Simulation summary

YV3O9 (#15) / r²SCAN / ρ_calc: 2.69 g cm⁻³ / decomposition energy (negative if stable): 33 meV per atom / cohesive energy (E_coh): 6.18 eV per atom
a-Hf–Al–Si–O (16.4 at.% Hf, 13.5 at.% Al, 5.7 at.% Si and 64.4 at.% O) / r2SCAN+rVV10 (remark: a learned potential made the glass) / volumetric mass density: 6.308 g cm⁻³ / modulus of elasticity in tension: 131.674 GPa / mean cation coordination number: 5.359 / average bond length d_avg: 1.954 angstrom / formation energy per atom (E_form): -3.401 eV per atom
Ti3W4Si4N13 (#164) / r²SCAN / ρ_calc: 7.91 g cm⁻³ / cohesive energy (E_coh): 6.42 eV per atom / Fermi-level density of states: 0.15 per eV per atom
La2Au17 (#166) / r²SCAN / ρ_calc: 15.97 g cm⁻³ / decomposition energy (negative if stable): 26 meV per atom / cohesive energy (E_coh): 3.81 eV per atom / Fermi-level density of states: 0.40 per eV per atom
BaAg2Al3 (#191) / r²SCAN / ρ_calc: 5.59 g cm⁻³ / decomposition energy (negative if stable): 31 meV per atom / cohesive energy (E_coh): 3.35 eV per atom / Fermi-level density of states: 0.32 per eV per atom
Ge2Ga2S5 (P-3m1) / r2SCAN+rVV10 / ρ_calc: 4.325 g cm⁻³ / average distance from each atom to its closest neighbor: 2.502 angstrom / lattice parameter a: 3.630 angstrom / length of lattice vector c: 14.97 angstrom / first-shell ⟨d⟩ at the S site: 2.577 angstrom
ZnGa2HfN4 (#121) / r²SCAN / ρ_calc: 7.375 g cm⁻³ / average distance from each atom to its closest neighbor: 1.984 angstrom / lattice parameter a: 4.576 angstrom / length of lattice vector c: 9.448 angstrom / average Hf-site bond length (4 nearest neighbors): 2.044 angstrom
MnCoAl2 (R-3m) / r²SCAN / ρ_calc: 5.63 g cm⁻³ / decomposition energy (negative if stable): 59 meV per atom / cohesive energy (E_coh): 4.16 eV per atom / Fermi-level density of states: 0.29 per eV per atom
NbReMo2Se8 (#25) / r2SCAN+D3(BJ) / ρ_calc: 7.448 g cm⁻³ / average distance from each atom to its closest neighbor: 2.524 angstrom / lattice parameter a: 3.365 angstrom / lattice parameter b: 12.64 angstrom / length of lattice vector c: 5.781 angstrom / average Re-site bond length (6 nearest neighbors): 2.509 angstrom
CdSiAsP (#24) / r²SCAN / ρ_calc: 4.55 g cm⁻³ / decomposition energy (negative if stable): 6 meV per atom / cohesive energy (E_coh): 3.24 eV per atom
a-Zn–In–Sn–O (28.2 at.% Zn, 7.9 at.% In, 7.9 at.% Sn and 55.9 at.% O) / r2SCAN+rVV10 (remark: a learned potential made the glass) / density d: 6.16 g cm⁻³
amorphous Nb47Ti34Te19 oxide / r2SCAN+rVV10 (remark: a learned potential made the glass) / volumetric mass density: 4.504 g cm⁻³ / modulus of elasticity in tension: 82.000 GPa / mean cation coordination number: 5.355 / average bond length d_avg: 1.958 angstrom / formation energy per atom (E_form): -2.674 eV per atom
FeSi-type RuSi (P213) / r²SCAN / ρ_calc: 8.24 g cm⁻³ / decomposition energy (negative if stable): -77 meV per atom / cohesive energy (E_coh): 6.13 eV per atom; vs measured: density 8.25 g/cm³ (FeSi type)
LiAg2VO4 (#13) / r²SCAN / ρ_calc: 5.15 g cm⁻³ / decomposition energy (negative if stable): 33 meV per atom / cohesive energy (E_coh): 4.58 eV per atom
AgTiSnS4 (#74) / r²SCAN / ρ_calc: 4.48 g cm⁻³
Ge3S4Te2 (#164) / rVV10 / ρ_calc: 4.734 g cm⁻³ / average distance from each atom to its closest neighbor: 2.626 angstrom / lattice parameter a: 3.528 angstrom / length of lattice vector c: 19.56 angstrom / first-shell ⟨d⟩ at the Ge site: 2.463 angstrom
a-Si–Ba–O–N (27.6 at.% Si, 15.5 at.% Ba, 29 at.% O and 27.9 at.% N) / r2SCAN+rVV10 (remark: a learned potential made the glass) / volumetric mass density: 4.037 g cm⁻³ / modulus of elasticity in tension: 81.976 GPa / mean cation coordination number: 5.262 / average bond length d_avg: 2.306 angstrom / formation energy per atom (E_form): -2.166 eV per atom
Li3MgNi4O8 (#166) / r²SCAN / ρ_calc: 4.95 g cm⁻³ / decomposition energy (negative if stable): 27 meV per atom / cohesive energy (E_coh): 4.65 eV per atom / Fermi-level density of states: 0.13 per eV per atom
amorphous FeCoB alloy (atomic ratio Fe:Co:B = 48:22:30) / r²SCAN (remark: a learned potential made the glass) / density d: 7.40 g cm⁻³
Sr10Pd (#12) / r²SCAN / ρ_calc: 2.83 g cm⁻³
NaLi3CaC18As (P3m1) / r²SCAN / ρ_calc: 2.46 g cm⁻³ / decomposition energy (negative if stable): 9 meV per atom / cohesive energy (E_coh): 6.32 eV per atom / Fermi-level density of states: 0.14 per eV per atom
beta-cristobalite silica (#122) / r²SCAN / ρ_calc: 2.22 g cm⁻³ / decomposition energy (negative if stable): 5 meV per atom; vs measured: SiO2 (hexagonal): density 2650 kg/m³ (298 K)
Cu3Co4O7 (R3m) / r²SCAN / ρ_calc: 6.40 g cm⁻³ / decomposition energy (negative if stable): 49 meV per atom / cohesive energy (E_coh): 4.69 eV per atom
TlSrBr2Cl (#63) / r2SCAN+rVV10 / ρ_calc: 4.89 g cm⁻³ / decomposition energy (negative if stable): 51 meV per atom / cohesive energy (E_coh): 3.67 eV per atom
MgFeMo2O8 (#3) / r2SCAN+U / ρ_calc: 5.03 g cm⁻³ / decomposition energy (negative if stable): 6 meV per atom
YRhSe (#216) / r²SCAN / ρ_calc: 7.227 g cm⁻³ / average distance from each atom to its closest neighbor: 2.724 angstrom / lattice parameter a: 6.290 angstrom / average Se-site bond length (4 nearest neighbors): 2.724 angstrom
Mg2Ir12Si7 (#174) / r²SCAN / ρ_calc: 13.85 g cm⁻³ / decomposition energy (negative if stable): 24 meV per atom / cohesive energy (E_coh): 6.43 eV per atom / Fermi-level density of states: 0.25 per eV per atom
NiIrP (#216) / r²SCAN / ρ_calc: 11.93 g cm⁻³ / decomposition energy (negative if stable): -23 meV per atom / Fermi-level density of states: 0.51 per eV per atom
AsS2 (#12) / r2SCAN+rVV10 / ρ_calc: 3.58 g cm⁻³ / decomposition energy (negative if stable): 59 meV per atom / cohesive energy (E_coh): 3.16 eV per atom
HfNbO4 (#119) / r²SCAN / ρ_calc: 6.75 g cm⁻³ / decomposition energy (negative if stable): 115 meV per atom / cohesive energy (E_coh): 7.22 eV per atom
YB6 (yttrium hexaboride) (#221) / r²SCAN / ρ_calc: 3.73 g cm⁻³ / decomposition energy (negative if stable): 13 meV per atom / cohesive energy (E_coh): 6.36 eV per atom / Fermi-level density of states: 0.11 per eV per atom; vs measured: density 3.67 g/cm³ (CaB6 type)
ZrAuIn (#189) / r2SCAN+rVV10 / ρ_calc: 11.09 g cm⁻³ / decomposition energy (negative if stable): 95 meV per atom / cohesive energy (E_coh): 4.66 eV per atom / Fermi-level density of states: 0.56 per eV per atom